Simulation summary

## Zr₂GaC (space group R-3m)
DFT-r2SCAN results
total e–ph coupling constant: 0.36
relative contribution of the three lowest phonon branches to λ: 55 %
SC transition temperature (Tc): 0.12 K
T_c (anisotropic): 0.21 K
superconducting transition temperature from the McMillan formula: 0.15 K
Tc (Allen-Dynes): 0.15 K

## CsRbH2Cl4 (space group I422)
r2SCAN+rVV10 results
in-plane (ab) hole effective mass: 1.6 m_e
effective mass of holes in the c direction: 19 m_e

## CuSe₃Br (space group Pmna)
r2SCAN0 results
theoretical minimum direct band gap: 3.19 eV

## CaFeGaO₄ (space group Cmcm), evaluated at temperature T = 600 K
r2SCAN+U results
frequency at which the normalised accumulated lattice thermal conductivity for 100 nm crystallites reaches 50%: 101 1/cm
frequency at which the normalised accumulated lattice thermal conductivity for 100 nm crystallites reaches 90%: 259 1/cm

## ZnIn₂SnP₄(001) (space group I-42m), outermost layer a half layer of ZnSn, subsurface 2 P
DFT-r2SCAN results
average surface energy: 0.96 J m⁻²
energy of occupied surface states above the valence band maximum: 0.19 eV
average isotropic surface stress (positive = tensile): 1.3 N/m

## Ta₃VN₄(11-20) (space group P-6m2), 4.3 Å thick film
SG4 results
work function: 3.9 eV

## Y₂O₃ (space group Ia-3), Y-vacancy-assisted migration of Y-site Ge, bixbyite, doubly negative
DFT-HSE06 results
E_mig for 3D diffusion: 2.50 eV
maximum saddle-point energy of jumps in which the solute moves: 2.04 eV

## MnVFeSi (space group Pmm2), superlattice period 4 + 4
SevenNet-0 (machine-learned potential) results
mean atomic volume: 11 Å³/atom

## Co₂Ni₂Pt₃ (space group C2/m)
DFT-r2SCAN results
abs(C_Q) for Ni: 4.37 MHz
highest zero-field quadrupole resonance frequency of the Ni nuclei: 2.28 MHz

## K₂PmDyS₄ (space group P2/m)
r2SCAN+rVV10 results
remark: 4f levels left out
E_above_hull: 4 meV atom⁻¹
density: 4.07 g cm⁻³

## XeF₄ (space group P2₁/c)
r2SCAN+rVV10 results
electron effective mass m*: 2.60 m_e

## SrCl₂·6H₂O (space group P321), hole carriers
HSE06+SOC results
S (900 K, doping 1e+18 cm⁻³): 792 μV/K
S (900 K, doping 1e+19 cm⁻³): 594 μV/K
S (900 K, doping 1e+20 cm⁻³): 396 μV/K
S (900 K, doping 1e+21 cm⁻³): 196 μV/K